Calculated properties

Formula, Symmetry, Method, Result
K3RbAu2Sb2, Pm, MACE-MPA-0 (machine-learned potential), volume of the conventional unit cell 284.7 Å³; number of formula units Z 1
Sn3Te2Se, R32, DFT-PBEsol, "volume of the conventional unit cell (hexagonal axes, 18 atoms) 524.2 Å³"
Co2NiAl, P4/mmm, HSE03, volume of the conventional unit cell (4 atoms) 46.93 Å³
CsK2I3, P-3m1, rSCAN, volume of the conventional unit cell (6 atoms) 295.2 Å³
Pb2Bi2Te3Se2, P-3m1, HSE06+D3, volume of the conventional unit cell 273.0 Å³; number of atoms in the cell 9
Li2Dy2HfS6, C2/m, DFT-r2SCAN, volume of the conventional unit cell 474.3 Å³; number of formula units Z 2; volume per atom 21.56 Å³
TlFeCl3F, Pm, DFT-HSE06, volume of the conventional unit cell (Z = 1) 181.9 Å³
Ga5Al3Te3Se5, P3m1, MACE-MPA-0+D3(BJ) (machine-learned potential), volume of the conventional unit cell 423.9 Å³; number of formula units Z 1
FeNiIr6, P4/mmm, DFT-r2SCAN, volume of the conventional unit cell (8 atoms) 109.1 Å³
zinc blende GaAs, -, PBE+D3, volume of the conventional unit cell (Z = 4) 188.0 Å³
Os4Be2Si3, Cmmm, DFT-r2SCAN, volume of the conventional unit cell (Z = 4) 425.9 Å³; volume per atom 11.83 Å³
Ba2CaCr2O6, I4/mmm, r2SCAN+U, volume of the conventional unit cell 310.6 Å³; number of atoms in the cell 22
La3Pt4ZnCd3, Cm, DFT-PBEsol, volume of the conventional unit cell 477.5 Å³; number of formula units Z 2; volume per atom 21.70 Å³
YPt5AlGa, Fmm2, PET-OMAD-S (machine-learned potential), volume of the conventional unit cell 498.6 Å³; number of formula units Z 4
Ba3TaO6, C2/m, DFT-r2SCAN, volume of the conventional unit cell (Z = 2) 350.0 Å³
LiMnC, Pbcm, DFT-r2SCAN, volume of the conventional unit cell 128.8 Å³; number of formula units Z 4